Crystal	Symmetry	Theory	Result
K1 O16 Ti8	P-1	r2SCAN+U	electric field gradient Vzz at K -0.40 ×10²¹ V/m²; asymmetry parameter of the electric field gradient at K 0.94; K quadrupolar coupling constant CQ (absolute value) 0.581 MHz; highest K NQR frequency 0.331 MHz
K1 P1 Pd1 S4	I4/mcm	r2SCAN+rVV10	electric field gradient Vzz at S 15.3 ×10²¹ V/m²; asymmetry parameter of the electric field gradient at S 0.91; S quadrupolar coupling constant CQ (absolute value) 25.8 MHz; highest S NQR frequency 14.6 MHz
Ag1 Al1 O8 S2	C2/m	DFT (r2SCAN)	electric field gradient Vzz at Ag -5.91 ×10²¹ V/m²; asymmetry parameter of the electric field gradient at Ag 0.67; electric field gradient Vzz at Al 0.65 ×10²¹ V/m²; asymmetry parameter of the electric field gradient at Al 0.99; Al quadrupolar coupling constant CQ (absolute value) 2.29 MHz; highest Al NQR frequency 0.608 MHz
BaMg2Zr2O7	I4/mmm	DFT (r2SCAN)	electric field gradient Vzz at Ba -3.97 ×10²¹ V/m²; asymmetry parameter of the electric field gradient at Ba 0.00; Ba quadrupolar coupling constant CQ (absolute value) 22.7 MHz; highest Ba NQR frequency 11.3 MHz; electric field gradient Vzz at Mg 1.10 ×10²¹ V/m²; asymmetry parameter of the electric field gradient at Mg 0.00
Ag2 Li1 S4 U1	P2/m	DFT (r2SCAN)	electric field gradient Vzz at Li 0.03 ×10²¹ V/m²; asymmetry parameter of the electric field gradient at Li 0.46; Li quadrupolar coupling constant CQ (absolute value) 0.029 MHz; highest Li NQR frequency 0.015 MHz
Ti5MoPd4	P4/mmm	DFT (r2SCAN)	electric field gradient Vzz at Mo 7.76 ×10²¹ V/m²; asymmetry parameter of the electric field gradient at Mo 0.07; Mo quadrupolar coupling constant CQ (absolute value) 4.13 MHz; highest Mo NQR frequency 1.24 MHz
Ba1 Cl8 In2 Pa1	Pmmm	r2SCAN+rVV10	electric field gradient Vzz at Ba 4.82 ×10²¹ V/m²; asymmetry parameter of the electric field gradient at Ba 0.88; Ba quadrupolar coupling constant CQ (absolute value) 27.5 MHz; highest Ba NQR frequency 15.4 MHz; electric field gradient Vzz at In 2.90 ×10²¹ V/m²; asymmetry parameter of the electric field gradient at In 0.25
C14H16NiO2P2Se4	P-1	r2SCAN+rVV10	electric field gradient Vzz at O 14.8 ×10²¹ V/m²; asymmetry parameter of the electric field gradient at O 0.65; O quadrupolar coupling constant CQ (absolute value) 9.13 MHz; highest O NQR frequency 2.56 MHz
O8 Sn3 Zn2	P6_3mc	DFT (r2SCAN)	electric field gradient Vzz at Sn 10.0 ×10²¹ V/m²; asymmetry parameter of the electric field gradient at Sn 0.23
Fe1 O6 Sr2 Zr1	P4/mmm	r2SCAN+U	electric field gradient Vzz at Zr 13.0 ×10²¹ V/m²; asymmetry parameter of the electric field gradient at Zr 0.00; Zr quadrupolar coupling constant CQ (absolute value) 55.4 MHz; highest Zr NQR frequency 16.6 MHz
Al6 Ba2 Pd1 Zn1	R-3m	DFT (r2SCAN)	electric field gradient Vzz at Al -2.59 ×10²¹ V/m²; asymmetry parameter of the electric field gradient at Al 0.18; Al quadrupolar coupling constant CQ (absolute value) 9.17 MHz; highest Al NQR frequency 2.73 MHz
Rh1 Ru1 V6	Cmmm	DFT (r2SCAN)	electric field gradient Vzz at Ru 10.2 ×10²¹ V/m²; asymmetry parameter of the electric field gradient at Ru 0.04; Ru quadrupolar coupling constant CQ (absolute value) 114 MHz; highest Ru NQR frequency 34.2 MHz; electric field gradient Vzz at Rh 7.32 ×10²¹ V/m²; asymmetry parameter of the electric field gradient at Rh 0.11
Ga1 Mg1 Rh1	P-6m2	DFT (r2SCAN)	electric field gradient Vzz at Ga 13.8 ×10²¹ V/m²; asymmetry parameter of the electric field gradient at Ga 0.00; Ga quadrupolar coupling constant CQ (absolute value) 56.9 MHz; highest Ga NQR frequency 28.5 MHz
CaNi2Ir3	P6/mmm	DFT (r2SCAN)	electric field gradient Vzz at Ca 0.96 ×10²¹ V/m²; asymmetry parameter of the electric field gradient at Ca 0.00; Ca quadrupolar coupling constant CQ (absolute value) 0.950 MHz; highest Ca NQR frequency 0.204 MHz; electric field gradient Vzz at Ni -0.79 ×10²¹ V/m²; asymmetry parameter of the electric field gradient at Ni 0.00
Cr1 O12 Sc6	R-3	DFT (r2SCAN)	electric field gradient Vzz at Sc -6.39 ×10²¹ V/m²; asymmetry parameter of the electric field gradient at Sc 0.38; Sc quadrupolar coupling constant CQ (absolute value) 34.0 MHz; highest Sc NQR frequency 7.17 MHz; electric field gradient Vzz at Cr 1.18 ×10²¹ V/m²; asymmetry parameter of the electric field gradient at Cr 0.00
Al2 Ga5 Zn1	P-1	DFT (r2SCAN)	electric field gradient Vzz at Zn 0.93 ×10²¹ V/m²; asymmetry parameter of the electric field gradient at Zn 0.38; Zn quadrupolar coupling constant CQ (absolute value) 2.75 MHz; highest Zn NQR frequency 0.804 MHz
S6 Sr1 Y5	C2/m	DFT (r2SCAN)	electric field gradient Vzz at Sr -0.45 ×10²¹ V/m²; asymmetry parameter of the electric field gradient at Sr 0.06; Sr quadrupolar coupling constant CQ (absolute value) 3.34 MHz; highest Sr NQR frequency 0.556 MHz
B1 Pt4	I4_1/amd	DFT (r2SCAN)	electric field gradient Vzz at B 1.41 ×10²¹ V/m²; asymmetry parameter of the electric field gradient at B 0.00; B quadrupolar coupling constant CQ (absolute value) 1.38 MHz; highest B NQR frequency 0.692 MHz
Mg3 Nb1 Rh4	I4/mmm	DFT (r2SCAN)	electric field gradient Vzz at Nb 0.18 ×10²¹ V/m²; asymmetry parameter of the electric field gradient at Nb 0.00; Nb quadrupolar coupling constant CQ (absolute value) 1.41 MHz; highest Nb NQR frequency 0.235 MHz; electric field gradient Vzz at Rh 3.73 ×10²¹ V/m²; asymmetry parameter of the electric field gradient at Rh 0.80
Th2Ni4ZnSi3	P-4m2	DFT (r2SCAN)	electric field gradient Vzz at Th 11.5 ×10²¹ V/m²; asymmetry parameter of the electric field gradient at Th 1; Th quadrupolar coupling constant CQ (absolute value) 868 MHz; highest Th NQR frequency 230 MHz; electric field gradient Vzz at Zn 1.82 ×10²¹ V/m²; asymmetry parameter of the electric field gradient at Zn 0.00
Co2 Si2 Sr1	Fddd	DFT (r2SCAN)	electric field gradient Vzz at Sr 5.44 ×10²¹ V/m²; asymmetry parameter of the electric field gradient at Sr 0.51; Sr quadrupolar coupling constant CQ (absolute value) 40.1 MHz; highest Sr NQR frequency 6.54 MHz; electric field gradient Vzz at Co 2.92 ×10²¹ V/m²; asymmetry parameter of the electric field gradient at Co 0.49
Ga3 Ni1 V12	Pmmm	DFT (r2SCAN)	electric field gradient Vzz at Ni -0.78 ×10²¹ V/m²; asymmetry parameter of the electric field gradient at Ni 0.02; Ni quadrupolar coupling constant CQ (absolute value) 3.07 MHz; highest Ni NQR frequency 1.54 MHz
Ca2 O18 Ru7	P-1	DFT (r2SCAN)	electric field gradient Vzz at Ca -2.70 ×10²¹ V/m²; asymmetry parameter of the electric field gradient at Ca 0.70; Ca quadrupolar coupling constant CQ (absolute value) 2.66 MHz; highest Ca NQR frequency 0.541 MHz
Br5 K2 N1 O1 Ru1	Pnma	r2SCAN+rVV10	electric field gradient Vzz at K 0.65 ×10²¹ V/m²; asymmetry parameter of the electric field gradient at K 0.75; K quadrupolar coupling constant CQ (absolute value) 0.945 MHz; highest K NQR frequency 0.515 MHz; electric field gradient Vzz at Ru 3.55 ×10²¹ V/m²; asymmetry parameter of the electric field gradient at Ru 0.08
Li3Nb2VO6	C2/m	r2SCAN+U	electric field gradient Vzz at Nb -3.87 ×10²¹ V/m²; asymmetry parameter of the electric field gradient at Nb 0.37; Nb quadrupolar coupling constant CQ (absolute value) 29.9 MHz; highest Nb NQR frequency 4.93 MHz; electric field gradient Vzz at V -5.99 ×10²¹ V/m²; asymmetry parameter of the electric field gradient at V 0.97
Al3 La3 Mn1 Sn2	P-62m	DFT (r2SCAN)	electric field gradient Vzz at Sn -18.2 ×10²¹ V/m²; asymmetry parameter of the electric field gradient at Sn 0.00
Au1 Cu1 K4 Sb2	C2/m	r2SCAN+rVV10	electric field gradient Vzz at K -0.81 ×10²¹ V/m²; asymmetry parameter of the electric field gradient at K 0.10; K quadrupolar coupling constant CQ (absolute value) 1.18 MHz; highest K NQR frequency 0.593 MHz; electric field gradient Vzz at Cu -7.78 ×10²¹ V/m²; asymmetry parameter of the electric field gradient at Cu 0.04
B2 N1 Rh2 Sr1	I4/mmm	DFT (r2SCAN)	electric field gradient Vzz at Sr -2.25 ×10²¹ V/m²; asymmetry parameter of the electric field gradient at Sr 0.00; Sr quadrupolar coupling constant CQ (absolute value) 16.6 MHz; highest Sr NQR frequency 2.76 MHz; electric field gradient Vzz at Rh 11.5 ×10²¹ V/m²; asymmetry parameter of the electric field gradient at Rh 0.00
ScPd2Ag	P4/mmm	DFT (r2SCAN)	electric field gradient Vzz at Sc -0.31 ×10²¹ V/m²; asymmetry parameter of the electric field gradient at Sc 0.00; Sc quadrupolar coupling constant CQ (absolute value) 1.63 MHz; highest Sc NQR frequency 0.348 MHz; electric field gradient Vzz at Pd -8.93 ×10²¹ V/m²; asymmetry parameter of the electric field gradient at Pd 0.06
MnSnVSe3	Cmcm	DFT (r2SCAN)	electric field gradient Vzz at V -2.10 ×10²¹ V/m²; asymmetry parameter of the electric field gradient at V 0.96; V quadrupolar coupling constant CQ (absolute value) 2.65 MHz; highest V NQR frequency 0.511 MHz
Ag1 Au3 Pd3	P6_3/m	DFT (r2SCAN)	electric field gradient Vzz at Pd 0.73 ×10²¹ V/m²; Pd quadrupolar coupling constant CQ (absolute value) 11.6 MHz; highest Pd NQR frequency 3.31 MHz; electric field gradient Vzz at Ag 1.29 ×10²¹ V/m²; asymmetry parameter of the electric field gradient at Ag 0.00
Na2CaPaF8	I-4m2	DFT (r2SCAN)	electric field gradient Vzz at Ca -0.25 ×10²¹ V/m²; asymmetry parameter of the electric field gradient at Ca 0.00; Ca quadrupolar coupling constant CQ (absolute value) 0.251 MHz; highest Ca NQR frequency 0.054 MHz; electric field gradient Vzz at F 2.47 ×10²¹ V/m²; asymmetry parameter of the electric field gradient at F 0.26